r²SCAN predicts that RuCuZn4 (Cmmm) has a width of the hyperbolic frequency range of 0.00 eV and an interband ε2 averaged over 800–2500 nm of 20. r²SCAN gives CaTiRh (P4/nmm, tetragonal) a colour parameter L* of 69, a colour parameter a* of 2, a CIELAB b* of -7 and a C* (CIELAB color) of 8.